1. YPd5Ag2 intermetallic (I4/mmm): r²SCAN Y 4d PDOS per atom integrated over occupied states 1.9, centre of gravity of the occupied Y 4d states with respect to the Fermi energy -2.77 eV, Pd 4d PDOS per atom integrated over occupied states 9.4, centre of gravity of the occupied Pd 4d states with respect to the Fermi energy -2.30 eV, Ag 4d PDOS per atom integrated over occupied states 9.8, centre of gravity of the occupied Ag 4d states with respect to the Fermi energy -4.29 eV
2. Sr4AsPBr2 (P2/m), at 300 K: r2SCAN+rVV10 ω at 50% κph accumulation 51 1/cm, ω at 90% κph accumulation 121 1/cm
3. Rb4B9Se9 (P-1): HSE06 calculated band gap Eg 3.18 eV
4. Rb3AuGe4 (rubidium gold germanide) (Pmmn), nitrogen substituting for germanium, defect at 4f (0.55, 0.25, 0.56), synthesis conditions under which it forms most readily: r2SCAN with HSE06 band edges midgap formation energy 2.24 eV
5. TiRh2Cu intermetallic (Pmmn): r²SCAN ⟨ε2^inter⟩ (800–2500 nm) 41
6. Ti2MnIr2AuAl2 (P-4m2): r²SCAN Au 5d PDOS per atom integrated over occupied states 9.5, centre of gravity of the occupied Au 5d states with respect to the Fermi energy -6.10 eV, Al 3p PDOS per atom integrated over occupied states 2.5, centre of gravity of the occupied Al 3p states with respect to the Fermi energy -4.21 eV
7. AgInGeTe2S2 (C2): MS-B86bl enthalpy of mixing ΔH_mix from the I-4 end members AgInGeS4 and AgInGeTe4 18.50 meV/atom
8. Nb3I6F (Cmce): r2SCAN+rVV10 calculated band gap Eg 0.65 eV
9. Cu3In intermetallic (Fm-3m): LDA formation enthalpy 0.03 eV/atom
10. bismuth oxysulfide (I4/mmm): HSE06 optical permittivity ε_opt 9.23, refraction index 3.04, optical anisotropy Δn 0.280, sub-bandgap reflectance 0.255, electronic polarizability αe 15.5 Å³ per formula unit
11. MnPt3O8 (manganese platinum oxide) (R-3m), temp. 600 K: r2SCAN+rVV10 ω at 50% κph accumulation 86 1/cm, ω at 90% κph accumulation 184 1/cm
12. Ti13Ir8Sn3O4 (titanium iridium tin oxide) (R-3m): r²SCAN formation enthalpy -1.34 eV/atom
13. Ge/Si0.0625Ge0.8125Sn0.125 on Si0.1875Ge0.8125(110): HSE06 with spin–orbit coupling ΔEc (second layer relative to the first layer) -0.169 eV, calculated band gap Eg of the first layer 0.662 eV
14. strontium aluminum niobate (I4/m): Hartree-Fock (remark: doubtful) min. optical phonon freq. at Γ (imag. as negative) 113.5 1/cm
15. BaCl2 (P-62m): r2SCAN+rVV10 B0 40 GPa [observed: BaCl2 (Pnma): bulk modulus 47.2 GPa]
16. Pb2Zr3S8 (lead zirconium sulfide) (C2/m): r2SCAN+rVV10 electron band mass 0.64 m_e